First-principles data

Formula; Space group; Method; Result
As₂Sn₂Sr; #12; mBEEF; unit cell volume (Z = 2) 278.7 Å³
Ag₅CuGaSn; #38; PET-OMat-S (machine-learned potential); "conventional cell volume 284.0 Å³; number of formula units Z 2"
FeCo4Ni; P3m1; DFT-PBEsol; "cell volume V 62.87 Å³; number of atoms in the cell 6"
B₆Hf₂Ti; #191; DFT-r2SCAN; unit cell volume (Z = 1) 84.87 Å³
Au₁₀BaSr; #47; DFT-r2SCAN; "cell volume V 261.2 Å³; number of formula units Z 1; volume per atom 21.77 Å³"
ClHgTl; #129; DFT-r2SCAN; "volume of the conventional unit cell 182.3 Å³; number of atoms in the cell 6"
HgI₆Pb₂; #156; SevenNet-l3i5+D3(BJ) (machine-learned potential); "unit-cell volume 356.4 Å³; number of formula units Z 1"
wulfenite (lead molybdate); #88; DFT-r2SCAN; unit cell volume (24 atoms) 359.5 Å³
VW₃; #139; DFT-PBEsol; volume of the unit cell (8 atoms) 120.0 Å³
AlCuRu; #74; PET-OMat-S (machine-learned potential); unit cell volume (Z = 4) 157.9 Å³
AgCuHgI₄; #82; r2SCAN+D3(BJ); "unit cell volume 482.0 Å³; number of formula units Z 2"
NaLuS2; R-3m; DFT-PBEsol; "volume of the unit cell (hexagonal axes) 253.6 Å³; number of atoms in the cell 12"
Cu₂InO₄Sc; #10; PET-OMAD-S (machine-learned potential); "volume of the conventional unit cell 105.1 Å³; number of atoms in the cell 8"
Co₃NaSe₃; #176; DFT-r2SCAN; "volume of the conventional unit cell 259.4 Å³; number of formula units Z 2"
AuCu₂; #164; DFT-PBEsol; "unit cell volume (3 atoms) 40.80 Å³; volume per atom 13.60 Å³"
Sr2OTe; P4/nmm; DFT-HSE06; "unit-cell volume 218.3 Å³; number of atoms in the cell 8"
ZrIr4In; F-43m; PET-OMat-S (machine-learned potential); volume of the conventional unit cell (24 atoms) 412.0 Å³
CsMoO₇Re; #36; r2SCAN+U+rVV10; unit cell volume (Z = 4) 622.4 Å³
PbCdSeTe; Amm2; DFT-PBE; "volume of the conventional unit cell 248.9 Å³; number of formula units Z 2"
LaCoNiP2; I-4m2; DFT-HSE06; cell volume (Z = 2) 160.2 Å³
CoCuSi4; R-3m; DFT-PBEsol; "unit cell volume (hexagonal axes) 242.0 Å³; number of formula units Z 3; volume per atom 13.45 Å³"
Al₂S₂Te; #109; PET-OMAD-S (machine-learned potential); unit-cell volume (Z = 4) 498.3 Å³
BeNa₂P₂Rb₂; #166; DFT-r2SCAN; "unit cell volume (hexagonal axes) 632.1 Å³; number of formula units Z 3"
AsP3; R3; DFT-r2SCAN; volume of the conventional unit cell (hexagonal axes, 12 atoms) 248.8 Å³
CrGeRh; #189; DFT-r2SCAN; cell volume (9 atoms) 133.6 Å³
Co₅Ga₃; #65; DFT-PBEsol; unit cell volume (16 atoms) 179.5 Å³
lanthanum ferrite; #221; DFT (LDA); "cell volume (5 atoms) 53.47 Å³; volume per atom 10.69 Å³"
AlInSe2; Cm; MACE-MPA-0+D3(BJ) (machine-learned potential); "unit cell volume 441.5 Å³; number of formula units Z 4; volume per atom 27.60 Å³"
CGeSi₆; #160; DFT-HSE06; "unit cell volume (hexagonal axes) 433.0 Å³; number of atoms in the cell 24"
Co₂Fe₃Ni; #65; EAM (force field); unit-cell volume (12 atoms) 137.1 Å³
C₁₀H₄Cl₅NO₂S; #2; rVV10; volume of the conventional unit cell (46 atoms) 680.5 Å³
Al₃Ga₂NP₄; #44; DFT-PBEsol; volume of the unit cell (Z = 2) 360.0 Å³